According to r2SCAN+rVV10, AgBiLiNa (space group Pbam) has an enthalpy of formation of -0.19 eV atom⁻¹. At the PET-OMat-S (machine-learned potential) level, B1 SY (+1% axial strain in the [110] direction) shows a lowest ω_opt(Γ) (< 0 if imaginary) of 280.2 cm⁻¹.